First-principles data

Crystal	Symmetry	Functional	Real relative permittivity (n² − k²) at 633 nm	Absorptive part ε_2 of the complex permittivity for 633 nm light
Sc4NiCu2Zn	#166	r2SCAN	-0.48	8.6
Sr4Mg3Ga	#123	r2SCAN	-5.0	12
Zn7Ga6	#166	r2SCAN	-49	23
Ca2CuZn5	#63	r2SCAN	-17	13
Ni2PdSn	#225	r2SCAN	-6.6	14
Pt5PbSi	#123	r2SCAN	-0.96	38
Sr3Au4Zn7	#12	r2SCAN	-13	15
ZrNiPt2	P4/mmm	r2SCAN	15	36